Crystal; Space group; Method; First-neighbor distance r(Si–N) [Å]; First-neighbor distance r(Mg–N) [Å]
Mg₇SiN₆; No. 72; r2SCAN; 1.75; 2.07